First-principles data

monoclinic GePN3 (space group P21, no. 4) by r2SCAN meta-GGA (remark: signs depend on the cell's orientation) => 22 component of the linear electro-optic tensor r 1.72 pm/V, 43 component of the linear electro-optic tensor r -1.35 pm/V, 12 component of the linear electro-optic tensor r -1.23 pm/V, 32 component of the linear electro-optic tensor r -0.99 pm/V, 63 component of the linear electro-optic tensor r 0.53 pm/V, 61 component of the linear electro-optic tensor r -0.53 pm/V
monoclinic SrSi7N10 (space group Pc, no. 7) by r2SCAN meta-GGA (remark: signs depend on the cell's orientation) => 62 component of the linear electro-optic tensor r -0.29 pm/V, 53 component of the linear electro-optic tensor r -0.20 pm/V, 51 component of the linear electro-optic tensor r 0.10 pm/V, 42 component of the linear electro-optic tensor r 0.03 pm/V
CdZn4Se5 (space group I-4m2) by r2SCAN meta-GGA (remark: signs depend on the cell's orientation) => 51 component of the linear electro-optic tensor r 2.92 pm/V, 13 component of the linear electro-optic tensor r 2.72 pm/V
orthorhombic AgPtPS2 (space group Cmc21, no. 36) by r2SCAN meta-GGA (remark: signs depend on the cell's orientation) => 42 component of the linear electro-optic tensor r -4.03 pm/V, 23 component of the linear electro-optic tensor r -3.66 pm/V, 33 component of the linear electro-optic tensor r 1.01 pm/V, 51 component of the linear electro-optic tensor r -0.06 pm/V, 13 component of the linear electro-optic tensor r -0.03 pm/V